Compound  Space group  Functional  Electron effective mass m_e* along the b direction [m0]  Electron m* (∥ a) [m0]  Electron effective mass along c [m0]
LaYO3  Imma  r²SCAN  0.50  1.9  1.9